First-principles data

Sc5O2 in No. 15 by SevenNet-l3i5 (machine-learned potential) → E_f -1.82 eV/atom
Sr2AuNi2 in No. 71 by LAK (remark: doubtful: it includes the strain energy of another functional's geometry) → E_f -0.16 eV/atom
ZnSiAsP in No. 24 by r²SCAN+rVV10 → E_f -0.32 eV/atom
NaAuCdS2 in No. 156 by r2SCAN → E_f -0.68 eV/atom
LaFe9Si4 in No. 140 by r2SCAN → E_f -0.29 eV/atom
ordered Cd0.2Hg0.4Zn0.4S in No. 160 by HSE06 → E_f -0.62 eV/atom
TaRhCu4 in No. 216 by PET-OMat-S (machine-learned potential) → E_f -0.11 eV/atom
type-II clathrate Na3Si17 by PBE+D3 → E_f -0.02 eV/atom
ordered TiS1.5Te0.5 in No. 156 by rVV10 → E_f -1.25 eV/atom
Hf3MoMn8 in No. 1 by r2SCAN → E_f -0.08 eV/atom
MoF5 in No. 12 by HSE06+D3 (remark: D3 may have made this false) → E_f -2.50 eV/atom; vs measured: formation enthalpy -1387.4 kJ/mol (monoclinic, 298 K)
NaAuBaTe2 in No. 13 by r2SCAN → E_f -1.21 eV/atom
Hg5Se2Te3 in I-4m2 by PET-OMAD-S (machine-learned potential) → E_f -0.15 eV/atom
HfZr2Se6 in No. 164 by r²SCAN+rVV10 → E_f -1.56 eV/atom
BaLa5Se6 in No. 12 by r²SCAN+rVV10 → E_f -2.27 eV/atom
Re2N in No. 194 by PBEsol → E_f -0.11 eV/atom; vs measured: Re2N (phase not stated): formation enthalpy 4.1 kJ/mol (298 K)
Cu2CdGeS4 in I-42m by PET-MAD-S 1.6 (machine-learned potential) → E_f -0.55 eV/atom
ordered In0.25Al0.75Te0.25Se0.75 in No. 8 by rVV10 → E_f -0.56 eV/atom
ZnSiO3 in Amm2 by SOGGA → E_f -2.19 eV/atom; vs measured: ZnSiO3 (orthorhombic, Pbca): formation enthalpy -1232 kJ/mol
ordered HgSn0.5Ge0.5AsP in No. 5 by BEEF-vdW → E_f 0.10 eV/atom
Fe6Co3Ni in No. 38 by PET-OMat-S (machine-learned potential) → E_f 0.00 eV/atom
C24H28EuLiN8S4 in No. 5 by r²SCAN+rVV10 → E_f -0.16 eV/atom
tetragonal Mn2B by revPBE+D3 → E_f -0.50 eV/atom; vs measured: formation enthalpy -91.6 kJ/mol (tetragonal, 298 K)
ordered Hg0.5Cd0.5S0.75Te0.25 in No. 99 by PBEsol → E_f -0.25 eV/atom